According to r²SCAN, Al$_{2}$Rh$_{2}$Si (P-3m1, No. 164) has a ρ$_{calc}$ of 6.471 g cm⁻³, a ⟨d$_{NN}$⟩ of 2.494 Å, an a-axis length of 4.057 Å, a c of 5.182 Å and a mean Rh-site bond distance (CN = 11) of 2.616 Å. According to r²SCAN, In$_{31}$GdO$_{48}$ (R-3, No. 148) has a ρ$_{calc}$ of 7.06 g cm⁻³, a formation energy with respect to competing phases of 7 meV/atom and an E$_{coh}$ per atom of 4.59 eV per atom. According to r²SCAN, Li$_{3}$Te$_{2}$ (P-3m1, No. 164) has a ρ$_{calc}$ of 3.79 g cm⁻³, a formation energy with respect to competing phases of 21 meV/atom, an E$_{coh}$ per atom of 2.91 eV per atom and a DOS(E$_{F}$) of 0.06 per eV per atom. According to HSE, InAlCdS$_{4}$ (I-4, No. 82) has a ρ$_{calc}$ of 3.622 g cm⁻³, a ⟨d$_{NN}$⟩ of 2.355 Å, an a-axis length of 7.416 Å, a c of 6.377 Å, an avg. distance from In to its 4 NNs of 2.485 Å and an avg. distance from Al to its 4 NNs of 2.274 Å. According to r2SCAN+rVV10, CoB$_{31}$N$_{32}$ (C2, No. 5) has a ρ$_{calc}$ of 2.42 g cm⁻³ and an E$_{coh}$ per atom of 6.82 eV per atom. At the HSE level, Al$_{2}$Li$_{2}$TeSe$_{3}$ (C2, No. 5) shows a ρ$_{calc}$ of 3.624 g cm⁻³, a ⟨d$_{NN}$⟩ of 2.465 Å, an a-axis length of 12.42 Å, a b-axis length of 5.941 Å, a c of 6.058 Å and a lattice angle β of the conventional cell of 117.6 °. At the r²SCAN level, Ti3V2Hf3 (Immm) shows a ρ$_{calc}$ of 9.016 g cm⁻³, a ⟨d$_{NN}$⟩ of 2.705 Å, an a-axis length of 3.342 Å, a b-axis length of 4.608 Å, a c of 18.68 Å and a mean Hf-site bond distance (CN = 8) of 2.909 Å. At the r²SCAN level, RuReW (Cmcm, No. 63) shows a ρ$_{calc}$ of 17.64 g cm⁻³, an E$_{coh}$ per atom of 7.20 eV per atom and a DOS(E$_{F}$) of 0.757 per eV per atom. According to r²SCAN, MgPdGa6 (C2/m) has a ρ$_{calc}$ of 6.40 g cm⁻³. According to r2SCAN+rVV10, amorphous (HfO$_{2}$)$_{0.39}$(TiO$_{2}$)$_{0.352}$(Al$_{2}$O$_{3}$)$_{0.145}$(Y$_{2}$O$_{3}$)$_{0.113}$ (remark: a learned potential made the glass) has a volumetric mass density of 5.868 g cm⁻³, an elastic modulus of 138.339 GPa, a mean cation coordination number of 5.762, a mean bond distance of 2.049 Å and an energy of formation from the elements of -3.529 eV per atom. At the r2SCAN+U+rVV10 level, TlCrO3 (Pnma) shows a ρ$_{calc}$ of 9.20 g cm⁻³ and a formation energy with respect to competing phases of 7 meV/atom. According to GGA-PBEsol, V$_{5}$SiB$_{2}$ T2 phase has a ρ$_{calc}$ of 5.79 g cm⁻³, a formation energy with respect to competing phases of -31 meV/atom and a DOS(E$_{F}$) of 0.45 per eV per atom. According to r²SCAN, Al$_{2}$Zn$_{2}$Y$_{3}$Si$_{4}$As (R3m, No. 160) has a ρ$_{calc}$ of 4.29 g cm⁻³, a formation energy with respect to competing phases of 24 meV/atom, an E$_{coh}$ per atom of 4.32 eV per atom and a DOS(E$_{F}$) of 0.16 per eV per atom. At the r2SCAN+rVV10 level, non-crystalline Si32.5La6.7O32.2N28.6 (remark: a learned potential made the glass) shows a density d of 3.54 g cm⁻³. According to r2SCAN+rVV10, amorphous (In$_{2}$O$_{3}$)$_{0.538}$(ZnO)$_{0.462}$ (remark: a learned potential made the glass) has a volumetric mass density of 6.663 g cm⁻³, an elastic modulus of 107.531 GPa, a mean cation coordination number of 5.233, a mean bond distance of 2.117 Å and an energy of formation from the elements of -1.716 eV per atom. At the a learned potential level, amorphous Ge$_{30}$As$_{12}$Te$_{33.6}$Se$_{24.4}$ (at.%) shows a volumetric mass density of 4.826 g cm⁻³, a total atomic number density of 31.269 atoms/nm³ and a MCN of 2.771. According to r²SCAN, Fe$_{31}$P (Fm-3m, No. 225) has a ρ$_{calc}$ of 7.86 g cm⁻³, a formation energy with respect to competing phases of 3 meV/atom, an E$_{coh}$ per atom of 4.66 eV per atom and a DOS(E$_{F}$) of 0.66 per eV per atom. At the r²SCAN level, Pt$_{3}$ZnO$_{6}$ (Cmmm, No. 65) shows a ρ$_{calc}$ of 11.04 g cm⁻³, a formation energy with respect to competing phases of -34 meV/atom and an E$_{coh}$ per atom of 4.38 eV per atom. According to r2SCAN+rVV10, CaAuSb (P63mc) has a ρ$_{calc}$ of 8.15 g cm⁻³, a formation energy with respect to competing phases of -112 meV/atom, an E$_{coh}$ per atom of 3.85 eV per atom and a DOS(E$_{F}$) of 0.02 per eV per atom. According to r²SCAN, Ru$_{8}$H (P-1, No. 2) has a ρ$_{calc}$ of 12.02 g cm⁻³, a formation energy with respect to competing phases of 66 meV/atom, an E$_{coh}$ per atom of 5.78 eV per atom and a DOS(E$_{F}$) of 0.79 per eV per atom. At the r2SCAN+rVV10 level, Ca2ZnP2 (Cmc21) shows a ρ$_{calc}$ of 3.18 g cm⁻³, a formation energy with respect to competing phases of -62 meV/atom and an E$_{coh}$ per atom of 3.81 eV per atom. At the r2SCAN+rVV10 level, amorphous Sb23P5S72 (remark: a learned potential made the glass) shows a volumetric mass density of 3.235 g cm⁻³, an elastic modulus of 16.278 GPa, a mean bond distance of 2.359 Å and an energy of formation from the elements of -0.125 eV per atom. According to HSE, Mg2PbSnSe4 (P2/m) has a ρ$_{calc}$ of 5.870 g cm⁻³, a ⟨d$_{NN}$⟩ of 2.837 Å, an a-axis length of 7.066 Å, a b-axis length of 4.081 Å, a c of 7.170 Å and a lattice angle β of the conventional cell of 109.2 °. According to r²SCAN, InBe$_{2}$Si$_{2}$N$_{5}$ (Pc, No. 7) has a ρ$_{calc}$ of 4.61 g cm⁻³, a formation energy with respect to competing phases of 66 meV/atom and an E$_{coh}$ per atom of 5.40 eV per atom.